DFT results

According to r2SCAN, the Si 2p core level of Ru2Si3 (space group Pbcn) (reference: silicon, in space group 227) has a binding energy from the valence band top of 99.33 eV, a binding energy shift of 0.54 eV, an initial state part of the shift of 0.63 eV and a screening part of the shift of -0.09 eV. According to HSE06, O 1s in Ba2TiO4 (dibarium titanate) (space group No. 14) has a binding energy from the valence band top of 526.02 eV.